Computed values

Compound & Symmetry & System & Method & Remark & Result \\
\hline
orthorhombic Ba$_{2}$BiAlS$_{5}$ & #62 & (010)-oriented surface, Ba termination above S, from the bulk band edges & r2SCAN+rVV10 & - & surface ionization potential (IP) 4.2 eV \\
orthorhombic MgZr$_{2}$O$_{5}$ & #63 & (001)-oriented surface, MgO termination above O, from the bulk band edges & r2SCAN meta-GGA & - & surface ionization potential (IP) 6.0 eV \\
PtAs2 & Pa-3 & (110) surface, ending in As over Pt2As2, from the bulk band edges & HSE06 hybrid DFT & - & surface ionization potential (IP) 5.2 eV \\
MnPt2Se6 & - & P substituting for Se (next to 1 Mn and 2 Pt) in a sheet, 1 in 18 & HSE06 hybrid DFT & doubtful & ionization potential (IP) 5.8 eV \\
FeSbTe & P21/c & (100) surface, no spin & r2SCAN meta-GGA & - & surface ionization potential (IP) 4.9 eV \\
orthorhombic TlCuHfS$_{3}$ & #63 & (011)-oriented surface, Cu termination above S, from the bulk band edges & HSE06 hybrid DFT & - & surface ionization potential (IP) 5.7 eV \\
orthorhombic calcium cyanamide & #62 & (011)-oriented surface, N termination above CaC, from the bulk band edges & r2SCAN meta-GGA & - & surface ionization potential (IP) 5.2 eV \\
orthorhombic Cd$_{3}$Zn$_{2}$TeSe$_{4}$ & #44 & (152)-oriented surface, CdZn$_{2}$TeSe$_{3}$ termination above Cd$_{2}$Se, from the bulk band edges & HSE06 hybrid DFT & - & surface ionization potential (IP) 5.7 eV \\
orthorhombic SmNpO$_{4}$ & #70 & (021)-oriented surface & r2SCAN meta-GGA & 4f levels left out & surface ionization potential (IP) 5.1 eV \\
monoclinic InBiS$_{2}$ & #12 & (010)-oriented surface, thickness t = 3.7 Å & r2SCAN meta-GGA & - & surface ionization potential (IP) 5.6 eV \\
tetragonal CsSbClF$_{3}$ & #121 & (112)-oriented surface, SbF$_{2}$ termination above 2 F, from the bulk band edges & HSE06 hybrid DFT & - & surface ionization potential (IP) 6.7 eV \\
orthorhombic sodium iron trifluoride & #63 & (130)-oriented surface, NaF termination above 2 F, from the bulk band edges & HSE06 hybrid DFT & - & surface ionization potential (IP) 4.4 eV \\
tetragonal Rb$_{2}$NiBr$_{5}$ & #107 & (100)-oriented surface, thickness t = 14.9 Å & GGA-PBEsol & - & surface ionization potential (IP) 5.9 eV \\
monoclinic In$_{2}$Ti$_{2}$O$_{7}$ & #12 & (010)-oriented surface, In termination above 2 O, from the bulk band edges & HSE06 hybrid DFT & - & surface ionization potential (IP) 8.0 eV \\
CdI2-type silicon disulfide & #164 & (0001)-oriented surface, S termination above Si, from the bulk band edges & HSE06 hybrid DFT & - & surface ionization potential (IP) 7.0 eV \\
monoclinic ScClI$_{2}$ & #12 & two-dimensional crystal, thickness of 2 layers & HSE06+D3 & - & surface ionization potential (IP) 7.0 eV \\
tetragonal Cd$_{2}$SeS & #122 & (001)-oriented surface, half a layer of Cd termination above SeS, from the bulk band edges & r2SCAN+rVV10 & - & surface ionization potential (IP) 5.8 eV \\
monoclinic MnGa$_{2}$Cl$_{8}$ & #7 & (010)-oriented surface & r2SCAN+U+rVV10 & - & surface ionization potential (IP) 7.8 eV \\
tetragonal SrZnPF & #129 & (102)-oriented surface, ZnF termination above SrP, from the bulk band edges & r2SCAN meta-GGA & - & surface ionization potential (IP) 3.8 eV \\
trigonal nickel(II) hydroxide & #164 & (01$\bar{1}$3)-oriented surface, H (out of NiH$_{2}$) termination above O, NiH (out of NiH$_{2}$) and O, from the bulk band edges & r2SCAN+U+rVV10 & - & surface ionization potential (IP) 4.4 eV \\
Ruddlesden–Popper NaLaTiO$_{4}$ & - & (100)-oriented surface, NaLaTiO$_{4}$ termination above NaLaTiO$_{4}$, from the bulk band edges & r2SCAN meta-GGA & - & surface ionization potential (IP) 5.1 eV \\
orthorhombic AgZn$_{2}$GaS$_{4}$ & #31 & (110)-oriented surface & r2SCAN meta-GGA & - & surface ionization potential (IP) 6.1 eV \\
ZnSeO4·H2O & C2/c & (010) surface, ending in half a plane of Zn over 2 O, from the bulk band edges & r2SCAN meta-GGA & - & surface ionization potential (IP) 8.5 eV \\
tetragonal MgBeSe$_{2}$ & #122 & (102)-oriented surface & r2SCAN meta-GGA & - & surface ionization potential (IP) 6.3 eV \\